Calculated properties

rSCAN run on NaNbO₃ (P4mm, no. 99) finished: conventional cell volume = 63.78 Å³, number of formula units Z = 1
DFT-PBE run on ordered PtGe₀.₅Si₀.₅ (Pmc2₁, no. 26) finished: unit cell volume = 129.3 Å³, number of atoms in the cell = 8
DFT-PBEsol run on delafossite InCuO2 (R-3m) finished: unit cell volume (hexagonal axes, Z = 3) = 162.6 Å³
DFT-PBEsol run on perite BiClO₂Pb finished: unit cell volume = 383.2 Å³, number of atoms in the cell = 20